First-principles data

With r²SCAN with HSE06 band edges, we obtain for an Y-site vacancy (V_{Y}) in Y3Cu3Sb4 (space group I-43d) a transition level above valence band (0/-1) of 0.01 eV, a transition level below conduction band (0/-1) of 0.61 eV, a transition level above valence band (-1/-3) of 0.24 eV and a transition level below conduction band (-1/-3) of 0.39 eV.
With DFT (r2SCAN), we obtain for Mg3Rh (space group P63cm) a states at the Fermi level per eV per atom of its element (Rh 4d) of 0.36.
With DFT (r2SCAN), we obtain for CoNi2 (space group I41/amd) a states at the Fermi level of 0.78 per eV per atom.
Calculations on Fe74B15Co11 glass with DFT (r2SCAN) (remark: a learned potential made the glass) yield a density of 7.545 g/cm³, a mean coordination of 12.28, a mean bond length of 2.498 Å and a formation energy of 0.046 eV/atom.
With DFT (r2SCAN), we obtain for Sr3ZnTc2O9 (space group P-3m1) an energy above hull of 3 meV/atom, a cohesive energy of 5.34 eV/atom and a density of 5.99 g/cm³.
Calculations on Ca7TeBr12 (space group R-3) with r²SCAN+rVV10 yield a volume of 34 Å³/atom.
With EAM (force field), we obtain for CoAgNi6 (space group P2/m) a shear modulus (Hill average) of 58.64 GPa, a Young's modulus (Hill average) of 154.8 GPa, a Poisson's ratio (Hill average) of 0.320, a longitudinal speed of sound in a polycrystal of 4.939 km/s, a transverse speed of sound in a polycrystal of 2.541 km/s and an elastic Debye temperature of 371.5 K.
With SevenNet-l3i5 (machine-learned potential), we obtain for Ti4AlC2Se (space group P-6m2) a bulk modulus of 136 GPa.
Calculations on InGaAlBAs4 (space group I-4) with DFT (r2SCAN) yield an energy of formation of -0.3 eV/atom.
Calculations on MnGa2 (space group P4/mmm) with r²SCAN+rVV10 yield a volume of 16 Å³/atom.
With hybrid DFT (HSE06), we obtain for Fe2PdMn2Co4 (space group C2/m) a net moment of 2.4 μB/atom.
With r²SCAN+rVV10 with HSE06 band edges, we obtain for a Ba-site vacancy (V_{Ba}) in Ba3Si2As4 (space group C2/c) (4e site, x = 0, y = 0.06, z = 0.25, in the growth limit that most favours the defect) a formation energy with Fermi level at valence band top (charge -2) of 3.47 eV.
Calculations on Li2BaSnO4 (space group I-42m) (on the lattice of Li2BaGeO4) with DFT (r2SCAN) yield a lowest optical phonon at the zone centre (negative if imaginary) of 136.4 cm⁻¹, a mean electronic relative permittivity of 3.539, a long-wavelength refractive index (mean over directions) of 1.881 and a birefringence (extraordinary less ordinary index) of 0.048.
Calculations on YCrFeSi2 (space group I-4m2) with DFT (r2SCAN) (remark: metallic, and in good metals electrons carry most of the heat) yield a bulk over shear modulus of 1.56, a longitudinal sound speed of 6.74 km/s, a transverse sound speed of 3.96 km/s, a mean sound speed of 4.39 km/s, a Debye temperature of 520 K and a minimum lattice thermal conductivity of 1.3 W/(m K).
With DFT (r2SCAN), we obtain for Ta5VIr2 (space group P-4m2) a mean Bader basin volume (Ta) of 14.8 Å³, a mean Bader basin volume (V) of 11.0 Å³ and a mean Bader basin volume (Ir) of 23.2 Å³.
With DFT (r2SCAN), we obtain for perovskite lanthanum tungsten nitride (at T = 600 K) a lattice thermal conductivity within one 100 nm grain (a) of 3.8 W/(m K), a lattice thermal conductivity within one 100 nm grain (b) of 3.8 W/(m K) and a lattice thermal conductivity within one 100 nm grain (c) of 3.0 W/(m K).